Computed values

At the r2SCAN level, ErNiAl4 (Cmcm) shows a mean Bader effective charge QB of Er of 1.42 e, a mean Bader effective charge QB of Ni of -3.73 e and a mean Bader effective charge QB of Al of 0.58 e.
At the r2SCAN+rVV10 level, C7H12O2 (P21, monoclinic) shows a mean Bader effective charge QB of C of 0.29 e, a mean Bader effective charge QB of H of 0.03 e and a mean Bader effective charge QB of O of -1.20 e.
At the r2SCAN level, Pd5ZnSb (P4/mmm) shows a mean Bader effective charge QB of Pd of -0.24 e, a mean Bader effective charge QB of Zn of 0.57 e and a mean Bader effective charge QB of Sb of 0.65 e.
At the r2SCAN level, the La-Ag-Al compound La3AgAl3 (C2/m, monoclinic) shows a mean Bader effective charge QB of La of 1.11 e, a mean Bader effective charge QB of Ag of -1.41 e and a mean Bader effective charge QB of Al of -0.64 e.